Calculated properties

At the r2SCAN+rVV10 level, ZnLa₇P₂ (Pmc2₁) shows a formation energy relative to the convex hull of 30 meV per atom, a cohesive energy per atom of 4.61 eV per atom, a N(EF) of 0.70 per eV per atom, a γ_bare of 16.5 mJ/(mol K²) and a volumetric mass density of 6.08 g/cm3.

At the r²SCAN level, Sn₃Ru₂NiMg₃ (P6̄2m) shows a formation energy relative to the convex hull of 97 meV per atom, a cohesive energy per atom of 3.71 eV per atom, a N(EF) of 0.44 per eV per atom, a γ_bare of 9.36 mJ/(mol K²), a volumetric mass density of 7.43 g/cm3 and an energy of formation including the spin-orbit interaction of -0.138 eV per atom.

According to r²SCAN, Ti4CoNi3 (Pmma) has a formation energy relative to the convex hull of 59 meV per atom, a cohesive energy per atom of 5.02 eV per atom, a N(EF) of 0.92 per eV per atom, a γ_bare of 17.28 mJ/(mol K²) and a volumetric mass density of 6.61 g/cm3.

At the r²SCAN level, EuPdSb (Pnma) shows a formation energy relative to the convex hull of 0.0 meV per atom, a cohesive energy per atom of 4.01 eV per atom, a N(EF) of 0.82 per eV per atom, a γ_bare of 5.79 mJ/(mol K²), a volumetric mass density of 8.85 g/cm3 and an energy of formation including the spin-orbit interaction of -1.071 eV per atom.